Simulation summary

Crystal, Symmetry, Method, Bulk modulus K [GPa]
AgAsHgS3, Cc, r2SCAN+rVV10, 41
Ir5Mg2Si2Zn, P4/mbm, r2SCAN meta-GGA, 203
Mg2Sb2Sr, P-3m1, r2SCAN+rVV10, 43
B7FeSc3, Cmcm, r2SCAN meta-GGA, 200
CuRuSi2Sr2, P-4m2, DFT (PBEsol), 30
Ca3P4Pt2, C2/m, r2SCAN meta-GGA, 93
AsCr2O6, P42/mnm, r2SCAN+U, 244
F2Mn3O4, P-1, r2SCAN+U, 188
Cu2BeSnSe4, I-4, r2SCAN meta-GGA, 68
Mg3Zr2, R-3m, SevenNet-l3i5 (machine-learned potential), 46